a calculation of effective masses (r2SCAN on HSE06+D3's structure, without spin-orbit coupling) gives orthorhombic antimony sulfochloride [#62] an effective hole mass mh* along the direction of smallest mass of 0.45 m_e, a mh* along the heaviest direction of 1.17 m_e, an energy separation between the highest and second-highest valence bands at the VBM k-point of 0.72 eV, a minimum CB to CB+1 separation ΔE_min around the CBM of 0.30 eV and a minimum VB1–VB2 splitting over states near the VBM of 0.45 eV.

a calculation of effective masses (r2SCAN on HSE06's structure, without spin-orbit coupling) predicts that tetragonal BeGeAs2 [#122] has an effective hole mass mh* along the direction of smallest mass of 0.31 m_e, a mh* along the heaviest direction of 0.33 m_e, an energy separation between the highest and second-highest valence bands at the VBM k-point of 0.00 eV, a minimum CB to CB+1 separation ΔE_min around the CBM of 0.00 eV, a minimum VB1–VB2 splitting over states near the VBM of 0.00 eV and an average effective mass of the heavier carrier (r2SCAN) of 0.36 m_e.